{"formula": "orthorhombic PrO(NO3)", "sg": "#39", "xc": "r²SCAN+rVV10", "remark": "4f levels left out", "energy above hull [meV/atom]": 37, "density [g/cm³]": 4.63}
{"formula": "orthorhombic K3Ni(CO3)(PO4)", "sg": "#59", "xc": "r²SCAN+U", "energy above hull [meV/atom]": 0.0, "density [g/cm³]": 3.11}
{"formula": "hexagonal Ba2Mn2Sb2O", "sg": "#194", "xc": "r²SCAN+rVV10", "energy above hull [meV/atom]": 0.0, "cohesive energy [eV/atom]": 4.23, "density [g/cm³]": 5.64, "formation energy with spin-orbit coupling [eV/atom]": -1.398}
{"formula": "tetragonal Eu2SiO3Cl2", "sg": "#87", "xc": "r²SCAN", "energy above hull [meV/atom]": 0.0, "cohesive energy [eV/atom]": 5.57, "density [g/cm³]": 5.08}